First-principles data

Mg₇S₂Se₃Te₂ (space group R3m) by MACE-MPA-0 (machine-learned potential) -> unit-cell volume (hexagonal axes) 1175 Å³, number of formula units Z 3
MgZnSSe (space group R3m) by MACE-MPA-0 (machine-learned potential) -> unit-cell volume (hexagonal axes) 282.9 Å³, number of formula units Z 3
BaTiAs2 (space group Cmcm) by MACE-MPA-0+D3(BJ) (machine-learned potential) -> unit-cell volume 402.8 Å³, number of atoms in the cell 16
Y5ZrGe3Se3 (space group Cm) by r2SCAN meta-GGA -> unit-cell volume 581.8 Å³, number of atoms in the cell 24